{"compound": "SrV2O5", "space_group": "Pmmn, orthorhombic", "method": "LDA+U", "net magnetic moment [μB/formula unit]": 0.00}
{"compound": "MnNi2Pd8", "space_group": "C2/m, monoclinic", "method": "DFT-r2SCAN", "net magnetic moment [μB/formula unit]": 8.66}
{"compound": "CrNbN", "space_group": "P4/nmm, tetragonal", "method": "DFT-PBE", "net magnetic moment [μB/formula unit]": 0.00}
{"compound": "GeAs2Se4", "space_group": "R-3m, rhombohedral", "method": "HSE06+D3", "net magnetic moment [μB/formula unit]": 0.00}
{"compound": "K3Pd4F12", "space_group": "P4/mmm, tetragonal", "method": "DFT-r2SCAN", "net magnetic moment [μB/formula unit]": 0.00}
{"compound": "ScTi2AsO6", "space_group": "R3, rhombohedral", "method": "MS0", "remark": "another spin order may be lower", "net magnetic moment [μB/formula unit]": 2.0}
{"compound": "Sc3Ge4", "space_group": "Cmcm, orthorhombic", "method": "DFT-r2SCAN", "net magnetic moment [μB/formula unit]": 0.00}
{"compound": "NdSbO4", "space_group": "P21/c", "method": "DFT-r2SCAN", "remark": "4f moments left out", "net magnetic moment [μB/formula unit]": 0.00}
{"compound": "K2FeF5", "space_group": "Pnma", "method": "r²SCAN+U", "net magnetic moment [μB/formula unit]": 0.00}
{"compound": "Rh2CoNiTi4", "space_group": "P4/mmm, tetragonal", "method": "DFT (LDA)", "remark": "another spin order may be lower", "net magnetic moment [μB/formula unit]": 0.69}
{"compound": "CuGe2O5", "space_group": "Pnma, orthorhombic", "method": "DFT-HSE06", "net magnetic moment [μB/formula unit]": 0.00}
{"compound": "PbSi3", "space_group": "P-4m2, tetragonal", "method": "DFT-r2SCAN", "net magnetic moment [μB/formula unit]": 0.00}
{"compound": "Ru2Cu4Si", "space_group": "C2/m, monoclinic", "method": "DFT-r2SCAN", "net magnetic moment [μB/formula unit]": 0.00}
{"compound": "Bi2CdSe4", "space_group": "R-3m, rhombohedral", "method": "r²SCAN+rVV10", "net magnetic moment [μB/formula unit]": 0.00}
{"compound": "SnNbO3F", "space_group": "P21/c, monoclinic", "method": "r²SCAN+rVV10", "net magnetic moment [μB/formula unit]": 0.00}
{"compound": "1T-chromium disulfide", "method": "rev-vdW-DF2", "net magnetic moment [μB/formula unit]": 2.06}
{"compound": "cobalt gallate", "space_group": "P4122, tetragonal", "method": "DFT-r2SCAN", "net magnetic moment [μB/formula unit]": 1.50}
{"compound": "B2NOF7", "space_group": "P1", "method": "r²SCAN+rVV10", "net magnetic moment [μB/formula unit]": 0.00}
{"compound": "Tl3Sc5O12", "space_group": "R-3, rhombohedral", "method": "DFT-r2SCAN", "net magnetic moment [μB/formula unit]": 0.00}
{"compound": "KMoO3(OH)", "space_group": "P21/c, monoclinic", "method": "DFT-r2SCAN", "net magnetic moment [μB/formula unit]": 0.00}
{"compound": "MnPd6In", "space_group": "Cmmm, orthorhombic", "method": "DFT-PBEsol", "remark": "another spin order may be lower", "net magnetic moment [μB/formula unit]": 4.64}
{"compound": "Co8Ni3Cu3", "space_group": "P4/mmm, tetragonal", "method": "DFT-r2SCAN", "remark": "the magnetic order is undecided", "net magnetic moment [μB/formula unit]": 0.00}
{"compound": "Sr4Ni2Mn2O11", "space_group": "R-3m, rhombohedral", "method": "DFT-r2SCAN", "net magnetic moment [μB/formula unit]": 0.00}
{"compound": "CuZn2As2O8", "space_group": "P-1, triclinic", "method": "rev-vdW-DF2+U", "remark": "other calculations of this phase find no net moment", "net magnetic moment [μB/formula unit]": 1.00}